Simulation summary

We ran SCAN on NH<sub>4</sub>Cl phase III and found that its isotropic shear modulus is 14.8 GPa, its isotropic Young's modulus is 37.7 GPa, its isotropic Poisson's ratio is 0.272, its elastic constant C11 is 48.4 GPa, its elastic constant C12 is 17.2 GPa and its elastic constant C13 is 17.2 GPa.
We ran r2SCAN meta-GGA on C3 Ca3 N3 Rh1 (No. 176) and found that its field gradient Vzz (C) is -5.10 ×10²¹ V/m², its field gradient's asymmetry (C) is 0.25, its field gradient Vzz (N) is -3.74 ×10²¹ V/m², its field gradient's asymmetry (N) is 0.72, its quadrupole coupling size (N) is 1.85 MHz and its highest NQR line (N) is 1.72 MHz.
When Cu4 Ni2 Y1 (No. 139) is calculated with r2SCAN meta-GGA, the field gradient Vzz (Y) is -0.81 ×10²¹ V/m², the field gradient's asymmetry (Y) is 0.00, the field gradient Vzz (Ni) is -0.95 ×10²¹ V/m², the field gradient's asymmetry (Ni) is 0.00, the quadrupole coupling size (Ni) is 3.72 MHz and the highest NQR line (Ni) is 1.86 MHz.
We ran MACE-MPA-0 (machine-learned potential) on Au1 Ni1 Sn4 (No. 123) and found that its highest zone-centre vibration of the computed cell is 149.9 cm⁻¹.
When In1 K1 S1 Se2 Si1 (No. 12) is calculated with r²SCAN+rVV10, the nearest neighbours (Si–S) is 2.18 Å, the nearest neighbours (Si–Se) is 2.23 Å, the nearest neighbours (In–Se) is 2.91 Å and the nearest neighbours (K–Se) is 3.35 Å.
We ran r2SCAN meta-GGA on Ti3VB4 (Cm) and found that its density of states within about 0.2 eV of the Fermi level is 0.452 states/eV per atom.
We ran GGA-PBEsol on Cs1 Rb1 Te1 (No. 129) and found that its electron effective mass is 0.31 m_e.
We ran HSE06 hybrid DFT on a (110) film of Zr2NbAg (about 7 Å thick, with Au for the outermost Ag) and found that its calculated band gap is 0.00 eV.
We ran r²SCAN with HSE06 band edges on a S-site vacancy in Mg1 S2 Zn1 (No. 115) (remark: further charges may be stable) and found that its emission width at 300 K (hole capture at charge 0) is 0.61 eV.
We ran MACE-MPA-0 (machine-learned potential) on Fe1 Ge2 Lu1 (No. 63) (-4.5% equibiaxial strain in (001), other strain components zero) and found that its energy relative to the unstrained cell is 36.22 meV/atom and its mean in-plane stress, positive in tension is -8.992 GPa.
We ran r²SCAN+rVV10 on C<sub>7</sub>H<sub>7</sub>BrOS (No. 19) and found that its energy above hull is 234 meV/atom, its cohesive energy is 4.66 eV/atom and its density is 1.82 g/cm³.
When holes in O7 S3 Si2 Y4 (No. 141) is calculated with HSE06 hybrid DFT, the Seebeck coefficient at 300 K (doping 1e+18 per cm³) is 518 μV/K and the Seebeck coefficient at 300 K (doping 1e+19 per cm³) is 322 μV/K.
We ran r2SCAN meta-GGA on Al1 La1 Pd1 Si2 (No. 119) and found that its density is 5.94 g/cm³.
When Hf2TaN3 (Immm) is calculated with r2SCAN meta-GGA (remark: without LO-TO splitting), the highest zone-center phonon is 559 cm-1.
We ran HSE06 with spin-orbit coupling where it matters, at 300 K on Hf1 La2 Se5 (No. 62) and found that its density-of-states mass of the holes in HSE06 is 0.45 mₑ.
When As4 Ca2 Pd3 Pt1 (No. 115) is calculated with HSE06 hybrid DFT, the calculated band gap with spin-orbit coupling is 0.00 eV.
We ran r²SCAN+rVV10 on K1 Sc1 Te3 Zn1 (No. 63) and found that its energy above hull is 7 meV/atom, its cohesive energy is 3.55 eV/atom, its density is 4.85 g/cm³ and its formation energy with spin-orbit coupling is -1.152 eV/atom.
When Ag1 In1 La6 Zn4 (No. 139) (ε_[001] = +1.2%, uniaxial) is calculated with r2SCAN meta-GGA, the lowest optical phonon at the zone centre (negative if imaginary) is 26.79 cm⁻¹.
When Cu1 S2 (No. 58) is calculated with r2SCAN meta-GGA, the wavelength (dip in reflectance) is 550 nm and the reflectance (dip in reflectance) is 7 %.
We ran r²SCAN+rVV10 on Ac3 S7 U1 (No. 63) and found that its volume is 28.9 Å³/atom.
We ran r2SCAN meta-GGA on Ti2 V2 W3 (No. 166) and found that its resistivity times mean free path along worst axis is 10.9 ×10⁻¹⁶ Ω m² and its spin polarisation of current is 17 %.
We ran r2SCAN meta-GGA on Ca1 Ge1 Ni2 P1 (No. 107) and found that its permittivity at 633 nm (ε1) is 1.9 and its permittivity at 633 nm (ε2) is 8.6.
We ran r2SCAN meta-GGA on a neutral Cu-site vacancy in B2 Cu5 O10 Sn1 (No. 14) (Wyck. 2b, frac. coords. 0.5 0 0, Cu-rich environment) and found that its formation energy is 2.40 eV.
When Al2 Ba1 Se4 (No. 66) is calculated with r²SCAN+rVV10, the vibrational free energy (50 K) is 33 meV/atom, the vibrational free energy (100 K) is 28 meV/atom, the vibrational free energy (200 K) is 7 meV/atom, the vibrational free energy (298 K) is -25 meV/atom, the vibrational free energy (600 K) is -164 meV/atom and the vibrational free energy (1000 K) is -407 meV/atom.
We ran r²SCAN+rVV10 on Ag2 Br4 F2 Ir1 (No. 12) and found that its magnetisation is 0.059 T and its spin polarisation at Fermi level is -93 %.
We ran r2SCAN meta-GGA on Al1 In2 Pd4 Y1 (No. 166) and found that its reflectance (450 nm) is 40 %, its reflectance (550 nm) is 41 %, its reflectance (633 nm) is 67 % and its reflectance (650 nm) is 69 %.
We ran r2SCAN meta-GGA on Ag1 As2 Na5 S8 (No. 6) (ε_[010] = +1.5%, uniaxial) and found that its longest distance from Na to its first shell of neighbours is 2.811 Å.
When Al1 Au3 (No. 221) is calculated with r2SCAN meta-GGA, the magnetic moment is 0.00 μB/atom.
We ran r²SCAN+rVV10 on the 189Os Mössbauer spectrum of Cs4Os2OCl10 (Pbca) and found that its isomer shift against a source of ¹⁸⁹Ir (Os) is 1.03 mm/s.
When TiCoAg (I4mm) is calculated with GGA-PBEsol, the lowest optical phonon at the zone centre (negative if imaginary) is 146.6 cm⁻¹.
When Pb2 Se5 (No. 1) is calculated with r²SCAN+rVV10, the mean Bader basin volume (Pb) is 25.5 Å³ and the mean Bader basin volume (Se) is 28.5 Å³.
When Al2 Ir1 Mn4 Ni1 (No. 115) is calculated with r2SCAN meta-GGA, the states at Fermi level with spin-orbit coupling is 0.45 per eV per atom and the cohesive energy with spin-orbit coupling is 4.31 eV/atom.